NiRh3Zn4 [P4/mmm] | PBEsol+DMFT at 600 K with a fixed double counting, paramagnetic | paramagnetic DMFT band gap: 0.0 eV | ratio of the DMFT effective mass to the band mass: 1.20 | DMFT electronic specific heat coefficient per formula unit: 9.9 mJ/(mol K²) | largest unscreened (instantaneous) local moment along one axis within DMFT: 1.07 μB | largest long-lived local moment along one axis in paramagnetic DMFT: 0.10 μB
fluorite-type FeSi2 | PBEsol+DMFT at 600 K with a fixed double counting, paramagnetic | paramagnetic DMFT band gap: 0.0 eV | ratio of the DMFT effective mass to the band mass: 1.34 | DMFT electronic specific heat coefficient per formula unit: 9.3 mJ/(mol K²) | largest unscreened (instantaneous) local moment along one axis within DMFT: 1.61 μB | largest long-lived local moment along one axis in paramagnetic DMFT: 0.31 μB; vs expt.: FeSi2 (β, Cmce): band gap = 0.89 eV (direct, optical absorption)
Co2FeAl [Fm-3m] | PBEsol+DMFT at 600 K with a fixed double counting, paramagnetic | paramagnetic DMFT band gap: 0.0 eV | largest unscreened (instantaneous) local moment along one axis within DMFT: 2.78 μB | largest long-lived local moment along one axis in paramagnetic DMFT: 2.57 μB
Nb8Mn12Be3Al [P2/m], double counting: fixed, bands: pbesol, kelvin: 600 | PBEsol+DMFT at 600 K with a fixed double counting, paramagnetic | paramagnetic DMFT band gap: 0.0 eV | ratio of the DMFT effective mass to the band mass: 2.07 | DMFT electronic specific heat coefficient per formula unit: 183.6 mJ/(mol K²) | largest long-lived local moment along one axis in paramagnetic DMFT: 1.10 μB | largest unscreened (instantaneous) local moment along one axis within DMFT: 2.32 μB
Ta4CrSi3 [I4/mcm], double counting: fixed, bands: r2scan, kelvin: 600 | r2SCAN+DMFT at 600 K with a fixed double counting, paramagnetic | paramagnetic DMFT band gap: 0.0 eV | ratio of the DMFT effective mass to the band mass: 1.41 | DMFT electronic specific heat coefficient per formula unit: 16.3 mJ/(mol K²) | DMFT local moment m_loc on long timescales: 0.72 μB | equal-time local moment from DMFT: 2.08 μB
Hf3V7MnAl [P3m1], double counting: fixed, bands: r2scan, kelvin: 600 | r2SCAN+DMFT at 600 K with a fixed double counting, paramagnetic | paramagnetic DMFT band gap: 0.0 eV | ratio of the DMFT effective mass to the band mass: 1.34 | DMFT local moment m_loc on long timescales: 1.32 μB | equal-time local moment from DMFT: 2.65 μB
Ho2Ru3Ge5 [Ibam] | r2SCAN+DMFT at 600 K with a fixed double counting, paramagnetic (remark: 4f levels left out; 4f moments left out) | paramagnetic DMFT band gap: 0.0 eV | ratio of the DMFT effective mass to the band mass: 1.06 | DMFT electronic specific heat coefficient per formula unit: 2.3 mJ/(mol K²) | equal-time local moment from DMFT: 1.44 μB | DMFT local moment m_loc on long timescales: 0.05 μB
MnCo5Ga4 [R-3m], double counting: fixed, bands: pbesol, kelvin: 600 | PBEsol+DMFT at 600 K with a fixed double counting, paramagnetic | paramagnetic DMFT band gap: 0.0 eV | largest long-lived local moment along one axis in paramagnetic DMFT: 3.44 μB | largest unscreened (instantaneous) local moment along one axis within DMFT: 3.62 μB
Ni2Cu3 [P-3m1], double counting: fixed, bands: r2scan, kelvin: 600 | r2SCAN+DMFT at 600 K with a fixed double counting, paramagnetic | paramagnetic DMFT band gap: 0.0 eV | largest unscreened (instantaneous) local moment along one axis within DMFT: 0.97 μB
Fe2Ir [Cmcm] | r2SCAN+DMFT at 600 K with a fixed double counting, paramagnetic | paramagnetic DMFT band gap: 0.0 eV | largest unscreened (instantaneous) local moment along one axis within DMFT: 2.65 μB | largest long-lived local moment along one axis in paramagnetic DMFT: 2.36 μB
Ni2Rh7 [P-31m] | PBEsol+DMFT at 600 K with a fixed double counting, paramagnetic | paramagnetic DMFT band gap: 0.0 eV | ratio of the DMFT effective mass to the band mass: 1.40 | DMFT electronic specific heat coefficient per formula unit: 50.5 mJ/(mol K²) | largest unscreened (instantaneous) local moment along one axis within DMFT: 1.31 μB | largest long-lived local moment along one axis in paramagnetic DMFT: 0.20 μB
Ta3Mn3C [P4/mmm] | PBEsol+DMFT at 600 K with a fixed double counting, paramagnetic | paramagnetic DMFT band gap: 0.0 eV | ratio of the DMFT effective mass to the band mass: 1.43 | DMFT electronic specific heat coefficient per formula unit: 18.8 mJ/(mol K²) | equal-time local moment from DMFT: 1.94 μB | DMFT local moment m_loc on long timescales: 0.49 μB
TiTe4 [P4/mcc] | PBEsol+DMFT at 600 K with a fixed double counting, paramagnetic | paramagnetic DMFT band gap: 0.0 eV | ratio of the DMFT effective mass to the band mass: 1.11 | DMFT electronic specific heat coefficient per formula unit: 4.4 mJ/(mol K²) | equal-time local moment from DMFT: 1.606 μB | DMFT local moment m_loc on long timescales: 0.11 μB
orthorhombic YNiO3 perovskite, j: 0.3, double counting: following, bands: pbesol, kelvin: 600 | PBEsol+DMFT at 600 K with J = 0.3 eV, paramagnetic | paramagnetic DMFT band gap: 0.0 eV | largest long-lived local moment along one axis in paramagnetic DMFT: 1.02 μB | largest unscreened (instantaneous) local moment along one axis within DMFT: 1.43 μB
ScTa3V2Fe12 [I-4m2], double counting: fixed, bands: r2scan, kelvin: 600 | r2SCAN+DMFT at 600 K with a fixed double counting, paramagnetic | paramagnetic DMFT band gap: 0.0 eV | largest long-lived local moment along one axis in paramagnetic DMFT: 0.77 μB | largest unscreened (instantaneous) local moment along one axis within DMFT: 1.98 μB
Ni9Ge [P4/mmm], double counting: fixed, bands: pbesol, kelvin: 600 | PBEsol+DMFT at 600 K with a fixed double counting, paramagnetic | paramagnetic DMFT band gap: 0.0 eV | ratio of the DMFT effective mass to the band mass: 1.92 | DMFT electronic specific heat coefficient per formula unit: 115.6 mJ/(mol K²) | largest long-lived local moment along one axis in paramagnetic DMFT: 0.32 μB | largest unscreened (instantaneous) local moment along one axis within DMFT: 1.05 μB
Sc2IrO6 [P321], double counting: following, bands: r2scan, kelvin: 600 | r2SCAN+DMFT at 600 K, paramagnetic | paramagnetic DMFT band gap: 0.0 eV | DMFT local moment m_loc on long timescales: 1.96 μB | equal-time local moment from DMFT: 2.354 μB
Ti7Sn3H2 [Cmmm], double counting: fixed, bands: r2scan, kelvin: 600 | r2SCAN+DMFT at 600 K with a fixed double counting, paramagnetic | paramagnetic DMFT band gap: 0.0 eV | ratio of the DMFT effective mass to the band mass: 1.30 | DMFT electronic specific heat coefficient per formula unit: 26.1 mJ/(mol K²) | largest long-lived local moment along one axis in paramagnetic DMFT: 0.23 μB | largest unscreened (instantaneous) local moment along one axis within DMFT: 1.62 μB
Hf2V [P-3m1] | PBEsol+DMFT at 600 K with a fixed double counting, paramagnetic | paramagnetic DMFT band gap: 0.0 eV | largest unscreened (instantaneous) local moment along one axis within DMFT: 2.43 μB | largest long-lived local moment along one axis in paramagnetic DMFT: 1.71 μB
Mn2RhPb [I-4m2] | PBEsol+DMFT at 600 K with a fixed double counting, paramagnetic | paramagnetic DMFT band gap: 0.0 eV | largest unscreened (instantaneous) local moment along one axis within DMFT: 3.86 μB | largest long-lived local moment along one axis in paramagnetic DMFT: 3.74 μB
LaYCo2C2 [P-4m2], double counting: fixed, bands: r2scan, kelvin: 600 | r2SCAN+DMFT at 600 K with a fixed double counting, paramagnetic | paramagnetic DMFT band gap: 0.0 eV
Fe3Co2Ga3 [R3m] | PBEsol+DMFT at 600 K with a fixed double counting, paramagnetic | paramagnetic DMFT band gap: 0.0 eV | largest unscreened (instantaneous) local moment along one axis within DMFT: 2.72 μB | largest long-lived local moment along one axis in paramagnetic DMFT: 2.49 μB
NiPd8B [C2/m], double counting: fixed, bands: pbesol, kelvin: 600 | PBEsol+DMFT at 600 K with a fixed double counting, paramagnetic | paramagnetic DMFT band gap: 0.0 eV | largest long-lived local moment along one axis in paramagnetic DMFT: 0.82 μB | largest unscreened (instantaneous) local moment along one axis within DMFT: 1.04 μB
YCoIn5 [P4/mmm] | r2SCAN+DMFT at 600 K with a fixed double counting, paramagnetic | paramagnetic DMFT band gap: 0.0 eV | ratio of the DMFT effective mass to the band mass: 1.17 | DMFT electronic specific heat coefficient per formula unit: 6.2 mJ/(mol K²) | largest unscreened (instantaneous) local moment along one axis within DMFT: 1.38 μB | largest long-lived local moment along one axis in paramagnetic DMFT: 0.12 μB
NiCoSe4 [Pca21] | r2SCAN+DMFT at 600 K with a fixed double counting, paramagnetic | paramagnetic DMFT band gap: 0.0 eV | largest unscreened (instantaneous) local moment along one axis within DMFT: 1.49 μB | largest long-lived local moment along one axis in paramagnetic DMFT: 0.70 μB
Mn9Co4Po3 [Cmmm], double counting: fixed, kelvin: 600 | r2SCAN+DMFT at 600 K with a fixed double counting, paramagnetic | paramagnetic DMFT band gap: 0.0 eV | largest long-lived local moment along one axis in paramagnetic DMFT: 4.17 μB | largest unscreened (instantaneous) local moment along one axis within DMFT: 4.24 μB
Ti10Si3As3 [P-62m] | r2SCAN+DMFT at 600 K with a fixed double counting, paramagnetic | paramagnetic DMFT band gap: 0.0 eV | ratio of the DMFT effective mass to the band mass: 1.20 | DMFT electronic specific heat coefficient per formula unit: 27.3 mJ/(mol K²) | largest unscreened (instantaneous) local moment along one axis within DMFT: 1.61 μB | largest long-lived local moment along one axis in paramagnetic DMFT: 0.15 μB
NaNi4P3 [P4/mmm] | PBEsol+DMFT at 600 K with a fixed double counting, paramagnetic | paramagnetic DMFT band gap: 0.0 eV | ratio of the DMFT effective mass to the band mass: 1.28 | DMFT electronic specific heat coefficient per formula unit: 13.3 mJ/(mol K²) | largest unscreened (instantaneous) local moment along one axis within DMFT: 1.00 μB | largest long-lived local moment along one axis in paramagnetic DMFT: 0.07 μB
SrLaFeTiSiN3 [P4/nmm], double counting: fixed, bands: pbesol, kelvin: 600 | PBEsol+DMFT at 600 K with a fixed double counting, paramagnetic | paramagnetic DMFT band gap: 0.0 eV | ratio of the DMFT effective mass to the band mass: 1.65 | DMFT electronic specific heat coefficient per formula unit: 9.5 mJ/(mol K²) | largest long-lived local moment along one axis in paramagnetic DMFT: 0.62 μB | largest unscreened (instantaneous) local moment along one axis within DMFT: 1.81 μB
Pr4Mn8GeSi3C4 [Pm] | r2SCAN+DMFT at 600 K with a fixed double counting, paramagnetic (remark: 4f levels left out; 4f moments left out) | paramagnetic DMFT band gap: 0.0 eV | DMFT local moment m_loc on long timescales: 1.41 μB
Ti2V4CoGa3 [R-3m], double counting: fixed, bands: pbesol, kelvin: 600 | PBEsol+DMFT at 600 K with a fixed double counting, paramagnetic | paramagnetic DMFT band gap: 0.0 eV | ratio of the DMFT effective mass to the band mass: 1.57 | DMFT electronic specific heat coefficient per formula unit: 44.2 mJ/(mol K²) | largest long-lived local moment along one axis in paramagnetic DMFT: 0.65 μB | largest unscreened (instantaneous) local moment along one axis within DMFT: 1.96 μB
Ti2Mn3Ge [P63/mmc], double counting: fixed, bands: r2scan, kelvin: 600 | r2SCAN+DMFT at 600 K with a fixed double counting, paramagnetic | paramagnetic DMFT band gap: 0.0 eV | largest long-lived local moment along one axis in paramagnetic DMFT: 0.70 μB | largest unscreened (instantaneous) local moment along one axis within DMFT: 2.13 μB